- Y$_{2}$Zr$_{2}$S$_{7}$ [Imm2, No. 44]: r2SCAN shifted to the HSE06 gap calculated E$_{onset}$ − E$_{g}$ 0.48 eV, photon energy at which the direct absorption coefficient reaches 10 μm⁻¹ 2.65 eV, direct absorption coefficient at 589 nm 4.9 per μm, ideal solar conversion efficiency of a 0.5 micron thick PV cell without phonon-assisted absorption 13.8 %
- CsFe$_{2}$PdCl$_{8}$ [C2/m, No. 12]: r2SCAN+U+rVV10 shifted to the HSE06 gap calculated E$_{onset}$ − E$_{g}$ 0.05 eV, photon energy at which the direct absorption coefficient reaches 10 μm⁻¹ 1.70 eV, ideal solar conversion efficiency of a 0.5 micron thick PV cell without phonon-assisted absorption 28.0 %
- MgMn$_{2}$S$_{4}$ [Imma, No. 74]: r2SCAN shifted to the HSE06 gap calculated E$_{onset}$ − E$_{g}$ 0.42 eV, photon energy at which the direct absorption coefficient reaches 10 μm⁻¹ 1.58 eV, direct absorption coefficient at 589 nm 8.1 per μm, ideal solar conversion efficiency of a 0.5 micron thick PV cell without phonon-assisted absorption 16.8 %
- Bi$_{2}$Te$_{2}$S [P2$_{1}$/m, No. 11]: r2SCAN shifted to the HSE06 gap with spin–orbit coupling calculated E$_{onset}$ − E$_{g}$ 0.26 eV, photon energy at which the direct absorption coefficient reaches 10 μm⁻¹ 0.77 eV, direct absorption coefficient at 589 nm 58 per μm, ideal solar conversion efficiency of a 0.5 micron thick PV cell without phonon-assisted absorption 3.8 %
- hexagonal CaH$_{2}$: r2SCAN shifted to the HSE06 gap calculated E$_{onset}$ − E$_{g}$ 1.94 eV, photon energy at which the direct absorption coefficient reaches 10 μm⁻¹ 3.53 eV, direct absorption coefficient at 589 nm 0.00 per μm, ideal solar conversion efficiency of a 0.5 micron thick PV cell without phonon-assisted absorption 0.5 %
- Cs$_{2}$Mg$_{2}$Po$_{3}$ [C2/m, No. 12]: r2SCAN+rVV10 shifted to the HSE06 gap calculated E$_{onset}$ − E$_{g}$ 0.72 eV, photon energy at which the direct absorption coefficient reaches 10 μm⁻¹ 3.09 eV, direct absorption coefficient at 589 nm 0.63 per μm, ideal solar conversion efficiency of a 0.5 micron thick PV cell without phonon-assisted absorption 16.7 %
- Ag$_{2}$BiScS$_{4}$ [P2/m, No. 10]: r2SCAN shifted to the HSE06 gap with spin–orbit coupling calculated E$_{onset}$ − E$_{g}$ 0.77 eV, photon energy at which the direct absorption coefficient reaches 10 μm⁻¹ 2.19 eV, direct absorption coefficient at 589 nm 3.3 per μm, ideal solar conversion efficiency of a 0.5 micron thick PV cell without phonon-assisted absorption 12.5 %
- C$_{36}$H$_{36}$N$_{2}$O$_{3}$Zn [C2, No. 5]: r2SCAN+rVV10 shifted to the HSE06 gap calculated E$_{onset}$ − E$_{g}$ 0.00 eV, photon energy at which the direct absorption coefficient reaches 10 μm⁻¹ 2.75 eV, direct absorption coefficient at 589 nm 0.00 per μm, ideal solar conversion efficiency of a 0.5 micron thick PV cell without phonon-assisted absorption 6.9 %
- BaVS$_{3}$ [Cc, No. 9]: r2SCAN shifted to the HSE06 gap calculated E$_{onset}$ − E$_{g}$ 0.09 eV, photon energy at which the direct absorption coefficient reaches 10 μm⁻¹ 2.31 eV, direct absorption coefficient at 589 nm 0.13 per μm, ideal solar conversion efficiency of a 0.5 micron thick PV cell without phonon-assisted absorption 18.6 %
- K2Li2PaSe4 [C2/m]: r2SCAN+rVV10 shifted to the HSE06 gap calculated E$_{onset}$ − E$_{g}$ 0.40 eV, photon energy at which the direct absorption coefficient reaches 10 μm⁻¹ 4.39 eV, direct absorption coefficient at 589 nm 0.00 per μm, ideal solar conversion efficiency of a 0.5 micron thick PV cell without phonon-assisted absorption 6.2 %
- LiCuPtO$_{4}$ [Imma, No. 74]: r2SCAN shifted to the HSE06 gap calculated E$_{onset}$ − E$_{g}$ 0.17 eV, photon energy at which the direct absorption coefficient reaches 10 μm⁻¹ 2.69 eV, direct absorption coefficient at 589 nm 1.9 per μm, ideal solar conversion efficiency of a 0.5 micron thick PV cell without phonon-assisted absorption 18.1 %
- C$_{6}$H$_{12}$MnN$_{8}$O$_{2}$ [C2/c, No. 15]: r2SCAN+rVV10 shifted to the HSE06 gap calculated E$_{onset}$ − E$_{g}$ 0.42 eV, photon energy at which the direct absorption coefficient reaches 10 μm⁻¹ 4.57 eV, direct absorption coefficient at 589 nm 0.00 per μm, ideal solar conversion efficiency of a 0.5 micron thick PV cell without phonon-assisted absorption 2.8 %
- Rb4SiTe4 [P42/nmc]: r2SCAN+rVV10 shifted to the HSE06 gap calculated E$_{onset}$ − E$_{g}$ 0.26 eV, photon energy at which the direct absorption coefficient reaches 10 μm⁻¹ 3.27 eV, direct absorption coefficient at 589 nm 0.00 per μm, ideal solar conversion efficiency of a 0.5 micron thick PV cell without phonon-assisted absorption 7.9 %
- RaIn$_{2}$Te$_{4}$ [I422, No. 97]: r2SCAN+rVV10 shifted to the HSE06 gap calculated E$_{onset}$ − E$_{g}$ 0.87 eV, photon energy at which the direct absorption coefficient reaches 10 μm⁻¹ 2.67 eV, direct absorption coefficient at 589 nm 0.050 per μm, ideal solar conversion efficiency of a 0.5 micron thick PV cell without phonon-assisted absorption 8.7 %
- ZnScMo3O8 [Cc]: r2SCAN+U shifted to the HSE06 gap calculated E$_{onset}$ − E$_{g}$ 0.10 eV, photon energy at which the direct absorption coefficient reaches 10 μm⁻¹ 3.73 eV, direct absorption coefficient at 589 nm 4.4 per μm, ideal solar conversion efficiency of a 0.5 micron thick PV cell without phonon-assisted absorption 25.2 %
- KCeTiO4 [P4/nmm]: r2SCAN+U shifted to the HSE06 gap calculated E$_{onset}$ − E$_{g}$ 0.56 eV, photon energy at which the direct absorption coefficient reaches 10 μm⁻¹ 5.66 eV, direct absorption coefficient at 589 nm 0.0062 per μm, ideal solar conversion efficiency of a 0.5 micron thick PV cell without phonon-assisted absorption 8.4 %
- DyTm5N6 [C2/m]: r2SCAN shifted to the HSE06 gap (remark: 4f levels left out) calculated E$_{onset}$ − E$_{g}$ 0.53 eV, photon energy at which the direct absorption coefficient reaches 10 μm⁻¹ 1.59 eV, direct absorption coefficient at 589 nm 19 per μm, ideal solar conversion efficiency of a 0.5 micron thick PV cell without phonon-assisted absorption 17.8 %
- Tl$_{3}$BiI$_{4}$Br$_{2}$ [C2, No. 5]: r2SCAN+rVV10 shifted to the HSE06 gap calculated E$_{onset}$ − E$_{g}$ 0.31 eV, photon energy at which the direct absorption coefficient reaches 10 μm⁻¹ 3.24 eV, direct absorption coefficient at 589 nm 0.00 per μm, ideal solar conversion efficiency of a 0.5 micron thick PV cell without phonon-assisted absorption 5.3 %
- KSnP [R3m, No. 160]: r2SCAN+rVV10 shifted to the HSE06 gap calculated E$_{onset}$ − E$_{g}$ 0.39 eV, photon energy at which the direct absorption coefficient reaches 10 μm⁻¹ 2.35 eV, direct absorption coefficient at 589 nm 1.6 per μm, ideal solar conversion efficiency of a 0.5 micron thick PV cell without phonon-assisted absorption 21.3 %
- TlAg2CrCl8 [P2/m]: r2SCAN+U+rVV10 shifted to the HSE06 gap calculated E$_{onset}$ − E$_{g}$ 0.46 eV, photon energy at which the direct absorption coefficient reaches 10 μm⁻¹ 2.21 eV, direct absorption coefficient at 589 nm 5.3 per μm, ideal solar conversion efficiency of a 0.5 micron thick PV cell without phonon-assisted absorption 20.2 %
- Cs2Ni2PdS4 [Fmmm]: r2SCAN+rVV10 shifted to the HSE06 gap calculated E$_{onset}$ − E$_{g}$ 0.27 eV, photon energy at which the direct absorption coefficient reaches 10 μm⁻¹ 2.78 eV, direct absorption coefficient at 589 nm 0.00 per μm, ideal solar conversion efficiency of a 0.5 micron thick PV cell without phonon-assisted absorption 9.7 %
- TlPSe2S [Immm]: r2SCAN+rVV10 shifted to the HSE06 gap calculated E$_{onset}$ − E$_{g}$ 0.06 eV, photon energy at which the direct absorption coefficient reaches 10 μm⁻¹ 2.89 eV, direct absorption coefficient at 589 nm 0.96 per μm, ideal solar conversion efficiency of a 0.5 micron thick PV cell without phonon-assisted absorption 21.0 %
- chalcopyrite-type ZnGeP$_{2}$: r2SCAN shifted to the HSE06 gap calculated E$_{onset}$ − E$_{g}$ 0.48 eV, photon energy at which the direct absorption coefficient reaches 10 μm⁻¹ 2.79 eV, direct absorption coefficient at 589 nm 0.00 per μm, ideal solar conversion efficiency of a 0.5 micron thick PV cell without phonon-assisted absorption 11.7 %
- AuBrF$_{2}$ [C2/m, No. 12]: r2SCAN+rVV10 shifted to the HSE06 gap calculated E$_{onset}$ − E$_{g}$ 0.18 eV, photon energy at which the direct absorption coefficient reaches 10 μm⁻¹ 3.37 eV, direct absorption coefficient at 589 nm 0.00 per μm, ideal solar conversion efficiency of a 0.5 micron thick PV cell without phonon-assisted absorption 6.4 %